TiP4 (space group C2/c) by r2SCAN -> unit cell volume (Z = 4) 346.8 Å³
YC6 (space group Pm-3m) by LDA -> unit cell volume (7 atoms) 60.07 Å³
Bi2SeTe2 (space group R3m) by PBE+D3(BJ) -> unit cell volume (hexagonal axes) 474.6 Å³, number of atoms in the cell 15
Pu2Rh2In (space group P4/mbm) by PBEsol+D3(BJ) -> unit cell volume (Z = 2) 191.3 Å³